| Compound | Symmetry | Functional | Remark | r2SCAN+rVV10 anisotropy ratio (max/min) of the lattice thermal conductivity at room temperature | Worst-direction phonon thermal conductivity kph at room temperature (Boltzmann transport, r2SCAN) [W/m·K] | Mean κ_lat at room temperature obtained by solving the phonon Boltzmann equation with r2SCAN force constants [W/m·K] |
|---|---|---|---|---|---|---|
| WSi4As2P4 | P21/m | Boltzmann equation in r²SCAN+rVV10 | without scattering by electrons; metallic, and in good metals electrons carry most of the heat; the lattice part leaves out scattering by electrons, so may be too high | 31.2 | 1.66 | 34.66 |